DFT results

compound	symmetry	functional	result
SiC	#156	PBEsol	cell volume 104.1 Å³; number of formula units Z 5
PbSiGe2	#12	PET-OMAD-S (machine-learned potential)	conventional cell volume (Z = 4) 415.3 Å³